Computed values

- Nd5GaSe4 in I4/m: r²SCAN+rVV10 unit cell volume (20 atoms) 538.2 Å³
- BaNi4Sb6 in C2/c: DFT (PBE) unit cell volume 989.1 Å³, number of formula units Z 4
- Rb2Pt2Ge in R-3m: r²SCAN+rVV10 unit cell volume (hexagonal axes) 535.8 Å³, number of atoms in the cell 15
- In2Y3Al3N8 in Pm: DFT (PBE) unit cell volume (16 atoms) 230.0 Å³
- CsNi4Sc16Ge4Te16 in P-6m2: r²SCAN+rVV10 unit cell volume 1137 Å³, number of atoms in the cell 41, volume per atom 27.74 Å³
- CS2 in Pa-3: r²SCAN+D3(BJ) unit cell volume (Z = 4) 315.1 Å³
- SnSi3O8 in C2: rigid-ion Morse (force field) unit cell volume 354.5 Å³, number of atoms in the cell 24
- Sr8HfZr7O24 in P-1: r²SCAN0 unit cell volume (40 atoms) 546.4 Å³, volume per atom 13.66 Å³
- VPt4 in C2/m: r2SCAN meta-GGA unit cell volume 147.7 Å³, number of formula units Z 2
- CaH4C4O6 in C2221: r2SCAN meta-GGA unit cell volume 544.8 Å³, number of formula units Z 4, volume per atom 9.080 Å³
- ScInO3 in R32: DFT (PBE) unit cell volume (hexagonal axes) 379.4 Å³, number of atoms in the cell 30
- LuGaAl2O6 in R3: MACE-MPA-0 (machine-learned potential) unit cell volume (hexagonal axes) 304.3 Å³, number of formula units Z 3
- gamma′-GaSe: HSE06+D3 unit cell volume (hexagonal axes) 301.4 Å³, number of formula units Z 6
- Zr3N2 in P-3m1: r2SCAN meta-GGA unit cell volume 72.40 Å³, number of atoms in the cell 5
- YOs3B2 in P6/mmm: r2SCAN meta-GGA unit cell volume (6 atoms) 79.92 Å³, volume per atom 13.32 Å³
- ErNd2Ni3Ga8 in Immm: DFT (PBE) unit cell volume (28 atoms) 500.9 Å³, volume per atom 17.89 Å³
- Pb2Ge2STe3 in R3m: DFT (PBEsol) unit cell volume (hexagonal axes) 665.3 Å³, number of formula units Z 3
- La2GeF2 in P-3m1: r²SCAN+rVV10 unit cell volume (5 atoms) 110.9 Å³
- fcc Sn: DFT (PBE) unit cell volume 112.0 Å³, number of atoms in the cell 4, volume per atom 28.00 Å³
- MgZnIn4O8 in F-43m: SevenNet-l3i5 (machine-learned potential) unit cell volume 743.9 Å³, number of formula units Z 4
- MnNi10 in C2/m: PET-OMat-S (machine-learned potential) unit cell volume 240.8 Å³, number of formula units Z 2
- NaCl-type PaN: r2SCAN meta-GGA unit cell volume 121.0 Å³, number of formula units Z 4
- InGa3As3Bi in Amm2: SevenNet-0 (machine-learned potential) unit cell volume (16 atoms) 439.9 Å³
- RbLiTeCl6 in P312: WC unit cell volume (9 atoms) 278.7 Å³
- KNaAl2H8 in R-3m: r²SCAN+rVV10 unit cell volume (hexagonal axes) 474.5 Å³, number of atoms in the cell 36
- Pt3In4 in R-3m: MACE-MPA-0 (machine-learned potential) unit cell volume (hexagonal axes, Z = 3) 420.4 Å³, volume per atom 20.02 Å³
- Mg3ZnSc8Se16 in P-4m2: r2SCAN meta-GGA unit cell volume 689.6 Å³, number of formula units Z 1
- Se in Pm-3m: DFT-LDA unit cell volume 21.39 Å³, number of atoms in the cell 1
- MgNbCu2 in Fm-3m: AM05 unit cell volume 234.1 Å³, number of formula units Z 4, volume per atom 14.63 Å³
- ZnPbP2 in P-4m2: r2SCAN meta-GGA unit cell volume 95.46 Å³, number of formula units Z 1
- half-Heusler LiZnN: DFT (PBEsol) unit cell volume 114.4 Å³, number of formula units Z 4, volume per atom 9.530 Å³
- Na3LiCr2O6 in C2/m: PBE+U unit cell volume 249.1 Å³, number of formula units Z 2